According to r²SCAN+rVV10, CoNb2S6 [P-3m1] has a density of 4.50 g/cm³, an energy above competing phases of 73 meV/atom, a cohesive energy of 5.03 eV/atom and a states at Fermi level of 0.62 per eV per atom.
According to r²SCAN+U, stoiberite (Cu5V2O10) has a density of 4.84 g/cm³ and an energy above competing phases of 15 meV/atom. In experiments on it, the density is 4.96 g/cm³ (stoiberite, calculated from X-ray cell).
According to r2SCAN, Na3AlP2 [Ibam] has a density of 1.96 g/cm³, an energy above competing phases of -67 meV/atom and a cohesive energy of 2.92 eV/atom. Experiment gives Na3AlP2 (Ibam) a density of 1.94 g/cm³ (orthorhombic, X-ray density).
At the r²SCAN+rVV10 level, amorphous Ti43Nb29Si28 oxide (remark: a learned potential made the glass) shows a density of 3.63 g/cm³.
According to r²SCAN+rVV10, In4SeS3 [Pm] has a density of 5.37 g/cm³, an energy above competing phases of 9 meV/atom and a cohesive energy of 3.48 eV/atom.
At the r²SCAN+rVV10 level, glassy SiO2-ZnO (35 mol% ZnO, balance SiO2) (remark: a learned potential made the glass) shows a density of 3.028 g/cm³, a Young's modulus of 63.579 GPa, a mean coordination of the cations of 3.982, a mean bond length of 1.743 Å and a formation energy of -2.585 eV/atom.
According to r²SCAN+rVV10, CaPb4Se5 [I4/m] has a density of 7.38 g/cm³, an energy above competing phases of 9 meV/atom and a cohesive energy of 3.81 eV/atom.
According to r2SCAN, FeRh7 [P4332] has a density of 11.85 g/cm³, an energy above competing phases of 23 meV/atom, a cohesive energy of 5.39 eV/atom and a states at Fermi level of 1.07 per eV per atom.
At the vdW-DF3-opt2 level, CuSbTeS [Pnma] shows a density of 5.75 g/cm³.
At the r²SCAN+rVV10 level, molybdic oxide [Cm] shows a density of 3.80 g/cm³, an energy above competing phases of 120 meV/atom and a cohesive energy of 5.61 eV/atom. Experimentally, MoO3 (orthorhombic, Pnma) has a cohesive energy of 2136 kJ/mol (atomization energy at 0 K). Experimentally, MoO3 (rhombic, Pnma) has a density of 4.7 g/cm³.
According to r²SCAN+rVV10, glassy Hf0.87Zr0.13O2 (remark: a learned potential made the glass) has a density of 8.921 g/cm³, a Young's modulus of 148.865 GPa, a mean coordination of the cations of 6.470, a mean bond length of 2.113 Å and a formation energy of -3.712 eV/atom.
According to r²SCAN+rVV10, glassy In0.65Sn0.35O1.675 (remark: a learned potential made the glass) has a density of 6.73 g/cm³.
According to r²SCAN+rVV10, Y2HgSe4 [Fd-3m] has a density of 5.75 g/cm³, an energy above competing phases of 24 meV/atom and a cohesive energy of 4.51 eV/atom.
At the r2SCAN level, LiSr2NH2 [Pnma] shows a density of 3.27 g/cm³, an energy above competing phases of 46 meV/atom and a cohesive energy of 3.06 eV/atom.
According to r2SCAN, protactinium dicarbide [I4/mmm] (remark: elastically unstable) has a density of 10.6 g/cm³.
According to r2SCAN, SmCoSi2 [Cmcm] has a density of 6.62 g/cm³, an energy above competing phases of 15 meV/atom and a states at Fermi level of 0.46 per eV per atom.